With r²SCAN+rVV10 shifted to the HSE06 gap, we obtain for C₂₀H₁₆O₂ (P1̄, No. 2) a long-wavelength index of refraction of 1.90, a clamped-ion dielectric permittivity ε(∞) of 3.60, a refractive index at 589 nm of 2.01, a birefringence Δn at long wavelengths of 0.384, a birefringence Δn at 589 nm of 0.519 and an Abbe coefficient of 8.0.
Calculations on Co₂TlNaCl₈ (P1̄, No. 2) with r²SCAN+U+rVV10 shifted to the HSE06 gap yield a long-wavelength index of refraction of 1.95, a clamped-ion dielectric permittivity ε(∞) of 3.80, a refractive index at 589 nm of 2.13, a birefringence Δn at long wavelengths of 0.015, a birefringence Δn at 589 nm of 0.054 and an E_onset (direct absorption, α = 1/μm) of 2.37 eV.
With r²SCAN shifted to the HSE06 gap, we obtain for Pd₂AgS₃ (P3̄m1, No. 164) a long-wavelength index of refraction of 4.77, a clamped-ion dielectric permittivity ε(∞) of 22.8, a refractive index at 589 nm of 3.92, a birefringence Δn at long wavelengths of 1.422, a birefringence Δn at 589 nm of 1.284 and an E_onset (direct absorption, α = 1/μm) of 0.81 eV.
With r²SCAN shifted to the HSE06 gap, we obtain for AlGaMgF₆ (P312, No. 149) a long-wavelength index of refraction of 1.50, a clamped-ion dielectric permittivity ε(∞) of 2.24, a refractive index at 589 nm of 1.52, a birefringence Δn at long wavelengths of 0.003, a birefringence Δn at 589 nm of 0.006 and an Abbe coefficient of 36.
With r²SCAN shifted to the HSE06 gap, we obtain for Ru₂MgSrO₈ (P3̄m1, No. 164) a long-wavelength index of refraction of 2.04, a clamped-ion dielectric permittivity ε(∞) of 4.15, a refractive index at 589 nm of 2.18, a birefringence Δn at long wavelengths of 0.082, a birefringence Δn at 589 nm of 0.149 and an E_onset (direct absorption, α = 1/μm) of 2.54 eV.
With r²SCAN shifted to the HSE06 gap, we obtain for BeSr₂O₃ (Cmce, No. 64) a long-wavelength index of refraction of 1.81, a clamped-ion dielectric permittivity ε(∞) of 3.28, a refractive index at 589 nm of 1.84, a birefringence Δn at long wavelengths of 0.037, a birefringence Δn at 589 nm of 0.042 and an Abbe coefficient of 48.